Mg₄Ga₅Sn in P4/mmm by r2SCAN -> reflectance (λ = 450 nm) 85 %, reflectance (λ = 550 nm) 85 %, reflectance (λ = 633 nm) 83 %, reflectance (λ = 650 nm) 84 %
NbV₂B in Cmcm by r2SCAN -> reflectance (λ = 450 nm) 52 %, reflectance (λ = 550 nm) 54 %, reflectance (λ = 633 nm) 55 %, reflectance (λ = 650 nm) 55 %
CeW₂Si₂C in P4/mmm by r2SCAN -> reflectance (λ = 450 nm) 48 %, reflectance (λ = 550 nm) 51 %, reflectance (λ = 633 nm) 50 %, reflectance (λ = 650 nm) 50 %
Ag₂CuAl in P4mm by r2SCAN -> reflectance (λ = 450 nm) 66 %, reflectance (λ = 550 nm) 65 %, reflectance (λ = 633 nm) 73 %, reflectance (λ = 650 nm) 74 %
ScZn4Al in C2/m by r2SCAN -> reflectance (λ = 450 nm) 58 %, reflectance (λ = 550 nm) 60 %, reflectance (λ = 633 nm) 60 %, reflectance (λ = 650 nm) 60 %
Ba₂Ag₃AuSb₄ in P4̄m2 by r2SCAN+rVV10 -> reflectance (λ = 450 nm) 51 %, reflectance (λ = 550 nm) 44 %, reflectance (λ = 633 nm) 37 %, reflectance (λ = 650 nm) 36 %
Sc₃P₂Se in P3̄m1 by r2SCAN -> reflectance (λ = 450 nm) 34 %, reflectance (λ = 550 nm) 31 %, reflectance (λ = 633 nm) 31 %, reflectance (λ = 650 nm) 30 %
ZrNi₄Al₈ in I4/mmm by r2SCAN -> reflectance (λ = 450 nm) 48 %, reflectance (λ = 550 nm) 49 %, reflectance (λ = 633 nm) 54 %, reflectance (λ = 650 nm) 55 %
ScMg₂Al in Cmcm by r2SCAN -> reflectance (λ = 450 nm) 53 %, reflectance (λ = 550 nm) 59 %, reflectance (λ = 633 nm) 63 %, reflectance (λ = 650 nm) 64 %
Sr₃Au₄Al₇ in C2/m by r2SCAN -> reflectance (λ = 450 nm) 60 %, reflectance (λ = 550 nm) 65 %, reflectance (λ = 633 nm) 64 %, reflectance (λ = 650 nm) 64 %
Pt₂Cu₅Au₂ in C2/m by r2SCAN -> reflectance (λ = 450 nm) 55 %, reflectance (λ = 550 nm) 61 %, reflectance (λ = 633 nm) 65 %, reflectance (λ = 650 nm) 65 %
In₆GaSn in P1̄ by r2SCAN -> reflectance (λ = 450 nm) 86 %, reflectance (λ = 550 nm) 85 %, reflectance (λ = 633 nm) 84 %, reflectance (λ = 650 nm) 83 %
Ti2Cu3Ga3 in Pmmm by r2SCAN -> reflectance (λ = 450 nm) 43 %, reflectance (λ = 550 nm) 43 %, reflectance (λ = 633 nm) 44 %, reflectance (λ = 650 nm) 44 %
NbMo₄Ir₅ in P4/mmm by r2SCAN -> reflectance (λ = 450 nm) 62 %, reflectance (λ = 550 nm) 62 %, reflectance (λ = 633 nm) 61 %, reflectance (λ = 650 nm) 61 %
Au₃Zn₁₃ in Amm2 by r2SCAN -> reflectance (λ = 450 nm) 81 %, reflectance (λ = 550 nm) 85 %, reflectance (λ = 633 nm) 87 %, reflectance (λ = 650 nm) 87 %
SrPd₈Zn₄ in I4/mmm by r2SCAN -> reflectance (λ = 450 nm) 52 %, reflectance (λ = 550 nm) 54 %, reflectance (λ = 633 nm) 58 %, reflectance (λ = 650 nm) 58 %
LaMg₅ in P6/mmm by r2SCAN -> reflectance (λ = 450 nm) 59 %, reflectance (λ = 550 nm) 67 %, reflectance (λ = 633 nm) 70 %, reflectance (λ = 650 nm) 71 %
SrRhPd₂Ga₄ in R3̄m by r2SCAN -> reflectance (λ = 450 nm) 38 %, reflectance (λ = 550 nm) 55 %, reflectance (λ = 633 nm) 57 %, reflectance (λ = 650 nm) 57 %
SrNi₂BiSb in P2₁/m by r2SCAN -> reflectance (λ = 450 nm) 34 %, reflectance (λ = 550 nm) 34 %, reflectance (λ = 633 nm) 47 %, reflectance (λ = 650 nm) 49 %
Zn8Ga6Al in R-3 by r2SCAN -> reflectance (λ = 450 nm) 86 %, reflectance (λ = 550 nm) 86 %, reflectance (λ = 633 nm) 85 %, reflectance (λ = 650 nm) 84 %
Ba₆Se₃SCl₂ in C2/m by r2SCAN+rVV10 -> reflectance (λ = 450 nm) 9 %, reflectance (λ = 550 nm) 4 %, reflectance (λ = 633 nm) 1 %, reflectance (λ = 650 nm) 1 %
ZrNi₄Au in F4̄3m by r2SCAN -> reflectance (λ = 450 nm) 46 %, reflectance (λ = 550 nm) 60 %, reflectance (λ = 633 nm) 67 %, reflectance (λ = 650 nm) 67 %
ZrAuZn₃ in P2₁/m by r2SCAN -> reflectance (λ = 450 nm) 50 %, reflectance (λ = 550 nm) 47 %, reflectance (λ = 633 nm) 53 %, reflectance (λ = 650 nm) 55 %
RhPdB in C2/m by r2SCAN -> reflectance (λ = 450 nm) 49 %, reflectance (λ = 550 nm) 57 %, reflectance (λ = 633 nm) 61 %, reflectance (λ = 650 nm) 61 %
Ti₄Mn in I4/m by r2SCAN -> reflectance (λ = 450 nm) 58 %, reflectance (λ = 550 nm) 54 %, reflectance (λ = 633 nm) 54 %, reflectance (λ = 650 nm) 53 %
LaRhSn in P6̄2m by r2SCAN -> reflectance (λ = 450 nm) 49 %, reflectance (λ = 550 nm) 52 %, reflectance (λ = 633 nm) 49 %, reflectance (λ = 650 nm) 48 %
Ca₂Pd₂In₃ in C2/m by r2SCAN -> reflectance (λ = 450 nm) 50 %, reflectance (λ = 550 nm) 57 %, reflectance (λ = 633 nm) 59 %, reflectance (λ = 650 nm) 60 %
MnPd3Al2 in P4/mmm by r2SCAN -> reflectance (λ = 450 nm) 47 %, reflectance (λ = 550 nm) 55 %, reflectance (λ = 633 nm) 55 %, reflectance (λ = 650 nm) 57 %
Ta₂FeCo₃ in R3̄m by r2SCAN -> reflectance (λ = 450 nm) 58 %, reflectance (λ = 550 nm) 58 %, reflectance (λ = 633 nm) 60 %, reflectance (λ = 650 nm) 60 %
LaMg₁₅ in P6̄m2 by r2SCAN -> reflectance (λ = 450 nm) 84 %, reflectance (λ = 550 nm) 83 %, reflectance (λ = 633 nm) 83 %, reflectance (λ = 650 nm) 83 %
Nb₃V₄Sn₂ in P3̄m1 by r2SCAN -> reflectance (λ = 450 nm) 59 %, reflectance (λ = 550 nm) 55 %, reflectance (λ = 633 nm) 54 %, reflectance (λ = 650 nm) 53 %
Ti₄VH₁₀ in I4/m by r2SCAN -> reflectance (λ = 450 nm) 47 %, reflectance (λ = 550 nm) 52 %, reflectance (λ = 633 nm) 56 %, reflectance (λ = 650 nm) 57 %